| compound | symmetry | method | heat capacity at constant volume (50 K) [J/(mol K)] | heat capacity at constant volume (100 K) [J/(mol K)] | heat capacity at constant volume (200 K) [J/(mol K)] | heat capacity at constant volume (298 K) [J/(mol K)] | heat capacity at constant volume (600 K) [J/(mol K)] | heat capacity at constant volume (1000 K) [J/(mol K)] |
|---|---|---|---|---|---|---|---|---|
| Na2B12H12 | P21/c | r²SCAN | 47 | 81 | 148 | 244 | 434 | 533 |
| orthorhombic Zr3WN6 | Cmc21 | r²SCAN | 25 | 73 | 142 | 182 | 227 | 241 |
| mariinskite (BeCr2O4) | - | r2SCAN+U | 4.2 | 23.8 | 76.3 | 112.7 | 154.0 | 166.6 |
| monoclinic Nd3Si2S8I | C2/c | r²SCAN | 92 | 186 | 273 | 308 | 337 | 344 |
| Ca5Sb3F | I4/mcm | r2SCAN+rVV10 | 78.3 | 153.0 | 200.7 | 213.3 | 221.4 | 223.2 |
| Cu2CdGeSe4 | Pmn21 | r²SCAN | 76.0 | 139.2 | 180.0 | 190.4 | 196.8 | 198.4 |
| monoclinic ordered Mg0.5Zn0.5S | Cm | r²SCAN | 10.0 | 23.4 | 38.8 | 44.2 | 48.4 | 49.4 |
| orthorhombic NH4CsF2 | Pnma | r²SCAN | 40.8 | 68.0 | 94.4 | 108.0 | 134.4 | 158.4 |
| Ag2HgSiTe4 | I-42m | r2SCAN+rVV10 | 104.0 | 152.8 | 183.2 | 191.2 | 197.6 | 198.4 |
| triclinic SnBSe3 | P1 | r2SCAN+rVV10 | 40.5 | 73.0 | 98.0 | 109.0 | 120.0 | 123.0 |
| LaPN2 | C2/c | r²SCAN | 17.6 | 42.0 | 66.0 | 76.8 | 91.2 | 96.4 |
| perovskite YGaO3 | - | r²SCAN | 11.0 | 36.5 | 77.0 | 97.5 | 116.5 | 121.5 |
| rhombohedral Mg5Ni3O8 | R-3m | r2SCAN+U | 13 | 82 | 229 | 302 | 371 | 389 |
| tetragonal Sr6N2Te3 | I4/mmm | r2SCAN+rVV10 | 120 | 194 | 242 | 257 | 270 | 273 |
| tetragonal Cd4BeSe5 | I-4 | r2SCAN+rVV10 | 96 | 168 | 217 | 233 | 245 | 248 |
| RhPS | P213 | r²SCAN | 5.1 | 22.8 | 50.4 | 61.8 | 71.1 | 73.5 |